r²SCAN+rVV10 gives tetragonal CoSn2 (110)/tetragonal InGaSb2 (001) [zincblende (100)] (remark: this method failed a lab check: work of separation) a work of separation of 1.30 J/m2.

r²SCAN+rVV10 gives face-centered cubic Ac (111)/monoclinic ZnSiO3 (110) (remark: this method failed a lab check: work of separation) a work of separation of 2.30 J/m2.